Computed values

With DFT (r2SCAN), we obtain for HfPdGa in P6̄2m, #189 an average interband ε₂ between 800 and 2500 nm of 23.
Calculations on Na2MgHfTe4 in P2/m with r2SCAN+rVV10 yield an energy separation ΔE to the next valence band of 0.00 eV.
With r2SCAN+rVV10, we obtain for KEuPS₄ in P2₁/m, #11 a local magnetic moment on Eu of 6.83 μ_B.
Calculations on Li₃Sc₃TcO₈ in R3̄m, #166 with DFT (r2SCAN) yield a Tc–O nearest-neighbor distance of 2.02 Å, a Sc–O nearest-neighbor distance of 2.10 Å and a Li–O nearest-neighbor distance of 2.21 Å.
Calculations on Cs₃Y₂NpTe₆ in C2/m, #12 with r2SCAN+rVV10 yield an atomization energy per atom of 4.17 eV atom⁻¹, a mass density of 5.51 g/cm^3 and a SOC-corrected formation energy of -1.571 eV atom⁻¹.
Calculations on CrGa2Sb2 in Ibam with DFT (r2SCAN) yield a B0 of 76 GPa.
With hybrid DFT (HSE06), we obtain for interstitial Br in amorphous TiO2 (remark: this method failed its lab check; a learned potential made the glass) a SD of the (+1/0) level above EV over sites of 0.32 eV, a SD of the (0/-1) level above EV over sites of 0.31 eV and a SD of the (+1/-1) level above EV over sites of 0.20 eV.
Calculations on SmCoSi₂ in Cmcm, #63 with DFT (r2SCAN) yield an average interband ε₂ between 800 and 2500 nm of 24.